Formula, Space group, System, Functional, Result
trigonal SnSi₁₁, P3m1, -, PET-MAD-S 1.6 (machine-learned potential), lowest optical phonon at the zone centre (negative if imaginary) 51.10 cm⁻¹; mean lattice thermal conductivity at 300 K 49.53 W/(m K); lattice thermal conductivity across the c axis at 300 K 66.38 W/(m K); lattice thermal conductivity along the c axis at 300 K 15.85 W/(m K); mean lattice thermal conductivity at 300 K with a single isotope of each element 54.08 W/(m K)
cristobalite-type boron arsenate, I4̄, "(110) biaxial strain, ε = +1.2%", DFT (PBEsol), lowest optical phonon at the zone centre (negative if imaginary) 194.7 cm⁻¹; mean lattice thermal conductivity at 300 K 35.74 W/(m K); lattice thermal conductivity across the c axis at 300 K 37.04 W/(m K); lattice thermal conductivity along the c axis at 300 K 33.13 W/(m K); mean lattice thermal conductivity at 300 K with a single isotope of each element 35.82 W/(m K)
rhombohedral Sn₇S₅SeTe, R3m, -, DFT (PBEsol), lowest optical phonon at the zone centre (negative if imaginary) 10.06 cm⁻¹
trigonal InNiRbCl₆, P312, -, MACE-MPA-0 (machine-learned potential), lowest optical phonon at the zone centre (negative if imaginary) 52.77 cm⁻¹
trigonal SnSrP₂O₈, P3̄, -, r2SCAN meta-GGA, lowest optical phonon at the zone centre (negative if imaginary) 69.12 cm⁻¹
orthorhombic ordered YSc₀.₅Ga₀.₅N₂, Pmmm, -, PET-MAD-S 1.6 (machine-learned potential), lowest optical phonon at the zone centre (negative if imaginary) -177.6 cm⁻¹
trigonal Mo₂ZrSiC₄, P3m1, "(101̄0) plane strained biaxially by +1%, remaining dimensions unchanged", r2SCAN meta-GGA, lowest optical phonon at the zone centre (negative if imaginary) 84.22 cm⁻¹
trigonal Al₂InAsSb₂, P3m1, -, BEEF-vdW, lowest optical phonon at the zone centre (negative if imaginary) 36.93 cm⁻¹
monoclinic PbSi₄GeC₄, Cm, -, DFT (PBEsol), lowest optical phonon at the zone centre (negative if imaginary) 84.57 cm⁻¹
triclinic C₁₄H₁₀Br₄FeS₉, P1̄, pressurized to 4 GPa, rVV10, lowest optical phonon at the zone centre (negative if imaginary) 31.54 cm⁻¹
tetragonal LiAu₃Y₄, P4/mmm, -, HSE12s, lowest optical phonon at the zone centre (negative if imaginary) 39.11 cm⁻¹
rhombohedral Cd₂TlBO₃BrCl, R3, -, r2SCAN meta-GGA, lowest optical phonon at the zone centre (negative if imaginary) 17.61 cm⁻¹